First-principles data

Within r²SCAN+U with spin-orbit coupling, Tl2Ni2O7 (Fd-3m) (temperature: 900, doping: 19) is found to have a conductivity mass with 10¹⁹ electrons per cm³ at 900 K of 6.30 mₑ, a peak power factor with electrons at 900 K for 10 fs of 47.2 μW/(cm K²), a peak power factor with electrons at 900 K for 10 fs along the best axis of 47.2 μW/(cm K²), a conductivity mass with 10¹⁹ holes per cm³ at 900 K of 6.93 mₑ, a peak power factor with holes at 900 K for 10 fs of 35.2 μW/(cm K²) and a peak power factor with holes at 900 K for 10 fs along the best axis of 35.2 μW/(cm K²).